DFT results

When IrRh₂YC [P4/mmm] is calculated with DFT (r2SCAN), the Drude plasma energy ħΩ_p is 1.83 eV, the rms electron group velocity at EF is 3.58 ×10⁵ m/s, the product of resistivity and mean free path is 68.3 ×10⁻¹⁶ Ω m², the minimum plasma frequency is 1.75 eV, the ωp,max is 1.87 eV and the ρλ product along the best axis is 58.3 ×10⁻¹⁶ Ω m².
When Au₂Pd₃La₃ [P6̄2m] is calculated with DFT (r2SCAN), the Drude plasma energy ħΩ_p is 3.02 eV, the rms electron group velocity at EF is 4.81 ×10⁵ m/s, the product of resistivity and mean free path is 27.6 ×10⁻¹⁶ Ω m², the minimum plasma frequency is 2.72 eV, the ωp,max is 3.55 eV and the ρλ product along the best axis is 22.1 ×10⁻¹⁶ Ω m².
We ran DFT (r2SCAN) on UPSe [P4/nmm] and found that its Drude plasma energy ħΩ_p is 3.70 eV, its rms electron group velocity at EF is 4.47 ×10⁵ m/s, its product of resistivity and mean free path is 27.2 ×10⁻¹⁶ Ω m², its minimum plasma frequency is 0.43 eV, its ωp,max is 4.52 eV and its ρλ product along the best axis is 18.6 ×10⁻¹⁶ Ω m².
We ran DFT (r2SCAN) on InCu₂Mg₈ [C2/m] and found that its Drude plasma energy ħΩ_p is 5.81 eV, its rms electron group velocity at EF is 8.38 ×10⁵ m/s, its product of resistivity and mean free path is 13.0 ×10⁻¹⁶ Ω m², its minimum plasma frequency is 5.37 eV, its ωp,max is 6.02 eV and its ρλ product along the best axis is 12.0 ×10⁻¹⁶ Ω m².
We ran r2SCAN+rVV10 on MoV₂Te₆ [C2/m] and found that its Drude plasma energy ħΩ_p is 0.70 eV, its rms electron group velocity at EF is 1.91 ×10⁵ m/s, its product of resistivity and mean free path is 206 ×10⁻¹⁶ Ω m², its minimum plasma frequency is 0.41 eV, its ωp,max is 0.85 eV and its ρλ product along the best axis is 144 ×10⁻¹⁶ Ω m².
When Rh₄FeMn₃ [Pmmm] is calculated with DFT (r2SCAN), the Drude plasma energy ħΩ_p is 3.66 eV, the rms electron group velocity at EF is 4.31 ×10⁵ m/s, the product of resistivity and mean free path is 17.3 ×10⁻¹⁶ Ω m², the minimum plasma frequency is 1.66 eV, the ωp,max is 4.73 eV and the ρλ product along the best axis is 9.61 ×10⁻¹⁶ Ω m².
When AlZn₂Sr₂ [Immm] is calculated with DFT (r2SCAN), the Drude plasma energy ħΩ_p is 4.29 eV, the rms electron group velocity at EF is 5.74 ×10⁵ m/s, the product of resistivity and mean free path is 16.9 ×10⁻¹⁶ Ω m², the minimum plasma frequency is 2.69 eV, the ωp,max is 5.32 eV and the ρλ product along the best axis is 10.6 ×10⁻¹⁶ Ω m².
When ZnIr₂Ba₃ [P2₁/c] is calculated with DFT (r2SCAN), the Drude plasma energy ħΩ_p is 1.36 eV, the rms electron group velocity at EF is 2.33 ×10⁵ m/s, the product of resistivity and mean free path is 69.7 ×10⁻¹⁶ Ω m², the minimum plasma frequency is 0.95 eV, the ωp,max is 1.85 eV and the ρλ product along the best axis is 39.1 ×10⁻¹⁶ Ω m².